Formula	Symmetry	System	Functional	Remark	Result
HfS6Zr2	P-31m	2D sheet, 2 layers	HSE06+D3	-	nearest-neighbor distance averaged over all atoms 2.540 Å; thickness between the outermost atoms 8.920 Å; average layer-to-layer distance 6.046 Å
MgO6P2	C2/c	-	GW (G₀W₀@r²SCAN)	-	computed Eg 9.8 eV
Hg3P2	R-3m	(0001) surface	r²SCAN+rVV10	-	surface ionization potential (IP) 5.6 eV
K2Ag4S3	C2/m	Ba on K's site, site 4i at 0.17 0 0.34, in the growth that favours it most	r²SCAN with HSE06 band edges	-	midgap formation energy 0.61 eV
Ta2Co2GaSb	I-42d	-	r2SCAN	-	√⟨u²⟩ per Cartesian component for Ta at 298 K 0.055 Å; √⟨u²⟩ per Cartesian component for Co at 298 K 0.057 Å; √⟨u²⟩ per Cartesian component for Ga at 298 K 0.065 Å; √⟨u²⟩ per Cartesian component for Sb at 298 K 0.056 Å
CmCuZnP2	P3m1	-	r2SCAN	-	copper electric field gradient (Vzz) 2.16 ×10²¹ V/m²; EFG asymmetry parameter η at the Cu site 0.00; Cu quadrupolar coupling magnitude 11.5 MHz; frequency of the uppermost Cu NQR line 5.74 MHz; zinc electric field gradient (Vzz) -0.54 ×10²¹ V/m²; EFG asymmetry parameter η at the Zn site 0.00
CuPt2Zr	I4/mmm	-	HSE06	-	mean atomic volume 16 Å³ per atom
TaCuGaAl	Pmmm	neutral Ta vacancy, 32-atom cell	HSE06	-	density of states N(E) averaged over approximately EF ± 0.4 eV 0.205 states/eV per atom
ordered Sc0.25Ga0.75N	Cm	Mg_Sc	HSE06	further charges may be stable	(+3/0) transition level above the valence band 0.26 eV; (+3/0) transition level below the conduction band 3.13 eV; (0/-1) acceptor level above the valence band 0.58 eV; (0/-1) acceptor level below the conduction band 2.81 eV
Cl5Hg2Na	P1	-	r²SCAN+rVV10	-	mh* along b 0.52 m_e; effective hole mass 6° away from the [1−11] direction 7.7 m_e
CdHgMgS3	Imm2	on the lattice of MgHgZnS3	r2SCAN	-	lowest zone-center optical phonon frequency (negative if imaginary) 11.02 cm-1; average ε∞ 5.551; orientationally averaged refractive index in the long-wavelength limit 2.356
Sr4CdS5	I4/mmm	-	PET-OMat-S (machine-learned potential)	-	lowest zone-center optical phonon frequency (negative if imaginary) -87.07 cm-1
Bi2MgO8Pb	Imm2	-	r2SCAN	-	rigidity modulus 61 GPa; E 159 GPa
KMgH3	Pm-3m	-	HSE06	-	computed Eg 3.6 eV
HOU	F-43m	-	r2SCAN	-	ε1 at 633 nm 2.0; imaginary part of the dielectric constant at a wavelength of 633 nm 4.0
Cu2Fe3Pt3	Cmmm	on the lattice of Ni3Fe3Cu2	PBEsol	-	density of states N(E) averaged over approximately EF ± 0.2 eV 0.995 states/eV per atom; degree of spin polarisation around EF -19.35 %; maximum local spin moment 2.557 μB
CuNiZn2	P4/mmm	-	r2SCAN	-	plasma energy ħω_p along a 6.6 eV; c-axis plasma frequency 8.7 eV
CaO6V2	C2/m	interstitial Ca (Ca_i) diffusion, ion charge: 2, path: the easiest	HSE06 on a learned potential's paths	-	migration barrier Em 0.79 eV
Ag(PF6)2	P-1	-	r²SCAN+rVV10	-	Ag local moment 0.60 μB
AlIrO6Sc	P-31c	-	r2SCAN	-	max. atomic-sphere spin moment ms 1.05 μB
Ag2GeO3	P212121	holes	HSE06 with spin–orbit coupling	-	thermopower at 900 K for a doping level of 1e+18 cm⁻³ 718 μV K⁻¹; thermopower at 900 K for a doping level of 1e+19 cm⁻³ 549 μV K⁻¹; thermopower at 900 K for a doping level of 1e+20 cm⁻³ 352 μV K⁻¹; thermopower at 900 K for a doping level of 1e+21 cm⁻³ 168 μV K⁻¹
PbS2Se2Si	C2	-	PET-OMat-S (machine-learned potential)	-	lowest zone-center optical phonon frequency (negative if imaginary) 40.06 cm-1; Tr(κL)/3 at room temperature 1.207 W m⁻¹ K⁻¹; average κL at room temperature (isotopically pure) 1.214 W m⁻¹ K⁻¹
BiTiTaO6	P-31c	(10-10) surface, ending in half a plane of Bi2O4 over TiTa, from the bulk band edges	r2SCAN	-	surface electron affinity χ 3.4 eV
SnSb3	R-3m	+2% uniaxial strain along [11-20]	TASK	-	computed Eg 0.0 eV